First-principles data

- lithium nitride (Li3N) [No. 191]: LDA unit cell volume 41.16 Å³, number of formula units Z 1
- hafnium carbide (Hf5C2) [No. 166]: r2SCAN unit cell volume (hexagonal axes) 717.4 Å³, number of atoms in the cell 42
- Th3C2O [Immm]: r2SCAN+rVV10 unit cell volume 219.0 Å³, number of formula units Z 2, volume per atom 18.25 Å³
- Cs3Ag2AuBi2 intermetallic [No. 12]: r2SCAN+rVV10 unit cell volume (Z = 2) 592.3 Å³
- Sr4Fe2O7 [C2/m]: r2SCAN unit cell volume 369.5 Å³, number of atoms in the cell 26
- Hg4At3Br5 [Cm]: rVV10 unit cell volume (24 atoms) 854.5 Å³
- cadmium magnesium selenide (CdMgSe2) [No. 156]: PBEsol unit cell volume 108.6 Å³, number of formula units Z 1
- LaRh2Ge2 [I4/mmm]: LDA unit cell volume (10 atoms) 178.5 Å³, volume per atom 17.85 Å³
- TiAl2 intermetallic [No. 227]: r2SCAN unit cell volume (Z = 8) 380.4 Å³
- zinc vanadium oxide (ZnV2O6) [No. 5]: PBEsol unit cell volume (Z = 2) 239.2 Å³
- Ti2PtPdGa2 intermetallic [No. 187]: PBEsol unit cell volume (Z = 1) 89.17 Å³
- CaZn3Al2 [P6/mmm]: r2SCAN unit cell volume 325.3 Å³, number of formula units Z 3, volume per atom 18.07 Å³
- BeMg3S3Te [No. 38]: r2SCAN unit cell volume (Z = 2) 363.8 Å³
- Pd3HgC [Pm-3m]: r2SCAN unit cell volume (Z = 1) 72.87 Å³
- K3BAs2 [C2/c]: r2SCAN unit cell volume 745.5 Å³, number of formula units Z 4, volume per atom 31.06 Å³
- silver aluminum sulfide (AgAlS2) [No. 160]: PET-MAD-S 1.6 (machine-learned potential) unit cell volume (hexagonal axes) 221.4 Å³, number of atoms in the cell 12
- indium nitride (InN) [No. 187]: r2SCAN unit cell volume 26.26 Å³, number of atoms in the cell 2
- S2Te [No. 166]: r2SCAN+D4 unit cell volume (hexagonal axes, 9 atoms) 225.9 Å³
- lead hafnium fluoride (Pb3HfF10) [No. 47]: PET-MAD-S 1.6 (machine-learned potential) unit cell volume (Z = 1) 195.2 Å³, volume per atom 13.95 Å³
- kotoite-type B2Ni3O6: r2SCAN+U unit cell volume (22 atoms) 200.9 Å³
- scandium aluminum selenide (Sc2AlSe) [No. 63]: r2SCAN unit cell volume (Z = 4) 331.0 Å³
- MgHf5OsRh4 intermetallic [No. 160]: PBE unit cell volume (hexagonal axes) 579.1 Å³, number of formula units Z 3
- HfTi3Rh4As4 [P-43m]: r2SCAN+rVV10 unit cell volume 204.2 Å³, number of atoms in the cell 12, volume per atom 17.02 Å³
- Hg3Zn3Se4Te2 [P3m1]: PBEsol unit cell volume 329.5 Å³, number of formula units Z 1, volume per atom 27.46 Å³